Calculated properties

compound & symmetry & system & theory & result \\
\hline
tetragonal La$_2$PtCu$_3$Ga$_4$ & #115 & - & r²SCAN & interband ε2 (0.5 eV) 101; interband ε2 (0.75 eV) 47; interband ε2 (1 eV) 32; interband ε2 (1.25 eV) 23; interband ε2 (1.5 eV) 20; interband ε2 (2 eV) 15 \\
hexagonal ScCu$_3$Al$_2$ & #194 & - & r²SCAN & field gradient Vzz (Sc) -1.09 ×10²¹ V/m²; field gradient's asymmetry (Sc) 0.00; quadrupole coupling size (Sc) 5.78 MHz; highest NQR line (Sc) 1.24 MHz; field gradient Vzz (Al) 1.03 ×10²¹ V/m²; field gradient's asymmetry (Al) 0.00 \\
monoclinic Mg$_5$Al$_7$O$_{16}$ & #10 & - & r²SCAN & vibrational free energy (50 K) 82 meV/atom; vibrational free energy (100 K) 82 meV/atom; vibrational free energy (200 K) 78 meV/atom; vibrational free energy (298 K) 68 meV/atom; vibrational free energy (600 K) 5 meV/atom; vibrational free energy (1000 K) -132 meV/atom \\
orthorhombic BaZnOS & #63 & p-type conduction & r2SCAN + SOC & highest power factor over relaxation time (300 K) 4.9 ×10¹⁰ W/(m K² s); highest power factor over relaxation time (600 K) 13 ×10¹⁰ W/(m K² s); highest power factor over relaxation time (900 K) 26 ×10¹⁰ W/(m K² s) \\
K2TlBr3 & Immm & - & HSE & computed band gap 4.44 eV \\
C12H8O14Sr2 & P-1 & - & r2SCAN+rVV10 & distance to the next valence band 0.14 eV \\
rhombohedral Na$_3$MnCr$_3$S$_8$ & #166 & - & r²SCAN & formation energy -1.19 eV/atom \\
orthorhombic Mo$_2$CoPt & #47 & - & r²SCAN & quadrupole coupling size (Co) 9.70 MHz; highest NQR line (Co) 1.92 MHz \\
rhombohedral PtAgB & #166 & - & r²SCAN & states at the Fermi level 0.11 per eV per atom \\
Mn2Pd5Ga & Pbam & - & r²SCAN & magnetisation 0.92 T; spin polarisation at Fermi level 50 % \\
Cu2SnS3 & Cc & - & r²SCAN & absorption of a small sphere in water (400 to 700 nm) 9.6 μm²/μm³; absorption of a small sphere in water (700 to 1350 nm) 5.1 μm²/μm³ \\
orthorhombic AgAlP$_2$S$_6$ & #43 & Cl$_{\mathrm{S}}$ center, site multiplicity 16, Wyckoff letter b, coordinates 0.03, 0.27, 0.66 & HSE & transition level above valence band (+1/-1) 1.56 eV; transition level below conduction band (+1/-1) 1.60 eV \\
TiSi on BAs (001) & - & - & r²SCAN & interface energy 1.32 J/m² \\
InGaO$_3$ (10-12) with a CdO (100) overlayer & - & - & r2SCAN+rVV10 & work of separation 1.51 J/m²; shortest distance across 2.13 Å; interface dipole -2.73 eV \\
cubic Fe$_3$Si & #225 & uniaxial ε_[001] = -2.4%, ε$_⊥$ = 0 & r²SCAN & lowest optical phonon at the zone centre (negative if imaginary) 253.4 cm⁻¹ \\
tetragonal ordered CeIr$_2$Ge$_{0.5}$Si$_{1.5}$ & #115 & - & r²SCAN & sizes of spin moments (with spin-orbit coupling, Ce) 0.64 μB \\
rhombohedral SrPu(BO$_3$)$_2$ & #148 & - & r²SCAN & site moments (Pu) 3.60 μB \\
orthorhombic CsCuZnTiSe$_4$ & #40 & - & HSEsol & computed band gap 2.46 eV \\
KLi2MoF6 & C2 & - & r2SCAN+U & magnetic moment 0.30 μB/atom \\
monoclinic Sr$_2$PtZnN & #11 & - & r²SCAN & elastic constant (C11) 93.8 GPa; elastic constant (C12) 57.1 GPa; elastic constant (C13) 34.3 GPa; elastic constant (C22) 91.4 GPa; elastic constant (C23) 43.1 GPa; elastic constant (C33) 77.1 GPa \\
monoclinic Y$_3$AgO$_6$ & #10 & in the unit cell of La$_3$AgO$_6$ & rMS-RPBEl & computed band gap 0.99 eV \\
monoclinic La$_3$NiSn$_3$ & #12 & - & r²SCAN & electrons per atom (filled shells, La 5d) 2.2; band centre from the Fermi level (filled shells, La 5d) -1.85 eV; electrons per atom (filled shells, La 4f) 0.1; band centre from the Fermi level (filled shells, La 4f) -1.40 eV; electrons per atom (filled shells, Ni 3d) 8.9; band centre from the Fermi level (filled shells, Ni 3d) -1.55 eV \\
orthorhombic Hf$_3$Co$_6$B$_3$Si$_2$Ge & #42 & -0.75% isotropic strain within the (001) plane & r²SCAN & volume 11.6 Å³/atom \\
tetragonal CrRh$_4$Zn$_3$ & #123 & - & r²SCAN & bulk modulus 200 GPa \\